DFT-r2SCAN run on anatase TiO2 [I41/amd] finished: percent a-axis strain at 1% volumetric strain = 0.17, percentage lattice strain Δc/c at 1% volume dilatation = 0.66
DFT-r2SCAN run on spinel Cu2GeO4 [I4_1/amd] finished: percent a-axis strain at 1% volumetric strain = -0.02, percentage lattice strain Δc/c at 1% volume dilatation = 1.04
DFT-r2SCAN run on Pt3Sb [I4/mmm] finished: percent a-axis strain at 1% volumetric strain = 0.23, percentage lattice strain Δc/c at 1% volume dilatation = 0.55
DFT-r2SCAN run on Zn2GeSiN4 [I-4] finished: percent a-axis strain at 1% volumetric strain = 0.34, percentage lattice strain Δc/c at 1% volume dilatation = 0.32
DFT-r2SCAN run on P3Sr [C2/m] finished: percent a-axis strain at 1% volumetric strain = 0.18, percent change in lattice parameter b per 1% change in volume = 0.32, percentage lattice strain Δc/c at 1% volume dilatation = 0.50
DFT-r2SCAN run on GaAlP2 [P-4m2] finished: percent a-axis strain at 1% volumetric strain = 0.34, percentage lattice strain Δc/c at 1% volume dilatation = 0.33
DFT-r2SCAN run on Ce2N2Se [P-3m1] finished: percent a-axis strain at 1% volumetric strain = 0.33, percentage lattice strain Δc/c at 1% volume dilatation = 0.35
DFT-r2SCAN run on Nb3Se4 [P6_3/m] finished: percent a-axis strain at 1% volumetric strain = 0.46, percentage lattice strain Δc/c at 1% volume dilatation = 0.07